Simulation summary

monoclinic GeTa2Te4 [#14] was studied in HSE06, where its computed layer band gap equals 0.64 eV.
Within vdW-DF-cx, monoclinic ordered In2S0.5Se0.5 [#12] is found to have a lowest optical phonon at the zone centre (negative if imaginary) of 33.91 cm⁻¹.
rhombohedral Ca2ScNi9 [#166] was studied in r²SCAN, where its volume equals 13.7 Å³ per atom.
Within r2SCAN+rVV10, trigonal KNaAg2Se2 [#164] is found to have an energy above hull of 23 meV/atom, a cohesive energy of 3.05 eV/atom and a density of 5.08 g/cm³.
monoclinic Ca2SnVO6 [#14] (at 600 K) was studied in r2SCAN+U, where its cubic forces at classical thermal displacements percent of harmonic equals 23, its four phonon percent of heat carrying phonons scattering equals 8 and its tunnelling percent of conductivity equals 27.
Within r²SCAN, orthorhombic PdPt3In [#62] is found to have an interband ε2 (3 eV) of 12 and an interband ε2 (5 eV) of 5.4.
cubic WTa [#227] was studied in PBEsol, where its density of states within about 0.2 eV of the Fermi level equals 0.698 states/eV per atom, its Drude plasma energy (mean over directions) equals 8.064 eV and its resistivity times mean free path, ρλ (mean over directions) equals 6.303 10⁻¹⁶ Ω m².
Within DD-RSH-CAM, a vacant O site (VO) in LN-type zinc metatitanate (remark: further charges may be stable) is found to have a transition level above valence band (+2/0) of 4.06 eV, a transition level below conduction band (+2/0) of 1.62 eV and a transition level above valence band (0/-1) of 4.32 eV.